[PET-OMat, by classical dynamics] hexagonal Sc2Fe3Si (space group P63/mmc), temperature: 1600: mean linear thermal expansion coefficient from 300 to 1600 K by molecular dynamics with a universal interatomic potential = 13.0 ppm/°C